{"formula": "Bi2Si3S9", "sg": "P63/m", "xc": "PET-MAD-S 1.6 (machine-learned potential)", "unit cell volume (28 atoms) [Å³]": 752.7}
{"formula": "GaB5N4P2", "sg": "Amm2", "xc": "GFN1-xTB (tight binding)", "unit cell volume (24 atoms) [Å³]": 308.2, "volume per atom [Å³]": 12.84}
{"formula": "ordered Mg0.25Zn0.75O", "sg": "Cm", "xc": "DFT-r2SCAN", "unit cell volume [Å³]": 189.6, "number of atoms in the cell": 16}
{"formula": "gadolinium niobate", "sg": "I41/amd", "xc": "DFT-HSE06", "unit cell volume (24 atoms) [Å³]": 360.7}
{"formula": "GeIr2O5", "sg": "Cc", "xc": "DFT-r2SCAN", "unit cell volume [Å³]": 1685, "number of atoms in the cell": 160, "volume per atom [Å³]": 10.53}
{"formula": "δ-niobium nitride", "xc": "revPBE", "remark": "doubtful: the cell's symmetry or starting geometry may have kept it from a lower structure", "unit cell volume (Z = 4) [Å³]": 87.32}
{"formula": "Cd4HgS4Se", "sg": "R3m", "xc": "DFT-HSE06", "unit cell volume (hexagonal axes) [Å³]": 787.6, "number of formula units Z": 3}
{"formula": "Rh5Au4", "sg": "I4/mmm", "xc": "DFT-PBEsol", "unit cell volume [Å³]": 271.5, "number of formula units Z": 2}
{"formula": "Ti2ZnSi", "sg": "Pmmm", "xc": "DFT-PBEsol", "unit cell volume (4 atoms) [Å³]": 57.54}
{"formula": "CaMg2P2", "sg": "P-3m1", "xc": "DFT-r2SCAN", "unit cell volume [Å³]": 107.7, "number of formula units Z": 1}
{"formula": "ordered Mg0.25Zn0.75S", "sg": "Amm2", "xc": "PBE+D3(BJ)", "unit cell volume [Å³]": 321.9, "number of atoms in the cell": 16}
{"formula": "Mg16Sn16BiP31", "sg": "C2", "xc": "r²SCANh", "unit cell volume [Å³]": 3220, "number of formula units Z": 2}
{"formula": "rock-salt silver chloride", "sg": "Fm-3m", "xc": "DFT (LDA)", "unit cell volume (8 atoms) [Å³]": 155.0, "volume per atom [Å³]": 19.38}
{"formula": "BaHfP2", "sg": "R-3m", "xc": "DFT-PBEsol", "unit cell volume (hexagonal axes) [Å³]": 282.3, "number of atoms in the cell": 12}
{"formula": "Na2ScIO6", "sg": "R-3", "xc": "DFT-r2SCAN", "unit cell volume (hexagonal axes) [Å³]": 349.5, "number of atoms in the cell": 30}
{"formula": "LiTl2GaI4", "sg": "P2/m", "xc": "r²SCAN+rVV10", "unit cell volume (Z = 1) [Å³]": 288.6, "volume per atom [Å³]": 36.07}